DFT results

PET-MAD-S 1.6 (machine-learned potential) run on tetragonal Ta₅Pd₂ intermetallic in #139, +1.2% uniaxial strain along [100] finished: ΔE vs. the undeformed cell = 0.338 meV atom⁻¹, σ_uniaxial (tensile > 0) = 0.520 GPa
DFT (PBEsol) run on SnGeSi4C4 in Cm, at 3 GPa finished: DOS within ~0.2 eV of EF = 0.088 states/eV per atom
DFT (PBEsol) run on rhombohedral barium gold nitride Ba₂AuN in #166 finished: enthalpy of formation = -0.58 eV/atom
r2SCAN meta-GGA run on orthorhombic PdZn₅ intermetallic in #59 finished: imaginary part of the dielectric constant due to interband transitions at 0.5 eV = 47, imaginary part of the dielectric constant due to interband transitions at 0.75 eV = 39, imaginary part of the dielectric constant due to interband transitions at 1 eV = 32, imaginary part of the dielectric constant due to interband transitions at 1.25 eV = 24, imaginary part of the dielectric constant due to interband transitions at 1.5 eV = 21, imaginary part of the dielectric constant due to interband transitions at 2 eV = 16
r²SCAN+U run on olivine Co₂SiO₄, at 300 K finished: a-axis lattice thermal conductivity = 3.7 W/m-K, phonon thermal conductivity along b = 6.7 W/m-K, c-axis phonon thermal conductivity kph = 7.5 W/m-K
r²SCAN+rVV10 run on trigonal Co₂SbO₆ in #162, (10-11)-oriented surface finished: work function φ = 6.70 eV
r²SCAN+rVV10 with HSE06 band edges run on tetragonal CuAlS₂(101)/cubic AlP(110) heterointerface finished: VBO (CuAlS₂ − AlP) = 0.02 eV, CBO (CuAlS₂ − AlP) = 0.89 eV
r²SCAN+rVV10 run on hexagonal Ti₂AlC(0001) on a tetragonal Ba₄Sb₂O(001) substrate finished: shortest interatomic distance across the interface = 2.65 Å, interface dipole potential step ΔV = 2.47 eV
r²SCAN and r²SCAN+rVV10 run on AgCd2InS4 in I-42m (remark: signs depend on the cell's orientation) finished: linear electrooptic coefficient r63 (ionic term) = 1.65 pm/V, linear electrooptic coefficient r41 (ionic term) = 1.47 pm/V
r2SCAN meta-GGA run on tetragonal yttrium nickel phosphide Y₂Ni₃P₄ in #115 finished: shear modulus of elasticity = 90.3 GPa, E-modulus = 224 GPa, Poisson's ratio σ = 0.24, calculated density = 5.83 g/cm3, B = 142 GPa, elastic anisotropy index Aᵁ = 0.14
r2SCAN meta-GGA run on orthorhombic Mg₆In₅Al intermetallic in #71 finished: unscreened free-carrier plasma energy ħω_p = 8.79 eV, lowest of the three principal unscreened plasma energies = 8.20 eV, ħω of the lowest plasmon = 11.76 eV, localized surface plasmon resonance quality factor −ε1/ε2 at 633 nm = 0.83, total solar absorptance of an opaque surface = 17 %, visible light transmittance of a 10 nm film = 12 %
r2SCAN meta-GGA run on rhombohedral scandium zirconium sulfide ScZr₄S₈ in #166 finished: reflectivity at 450 nm = 37 %, reflectivity at 550 nm = 23 %, reflectivity at 633 nm = 16 %, reflectivity at 650 nm = 16 %